| Crystal | Space group | Functional | Isolated-layer ionization energy IE (work function if metallic) [eV] | Vacuum level difference across the freestanding monolayer [eV] | Theoretical bandgap difference ΔEg (isolated layer minus bulk crystal) [eV] | Areal magnetization of an isolated monolayer [μB per nm²] | Energy of exfoliation [meV Å⁻²] |
|---|---|---|---|---|---|---|---|
| Ba2NiRh | R3m | r²SCAN+rVV10 | 2.80 | 0.00 | 0.00 | 3.5 | 37.2 |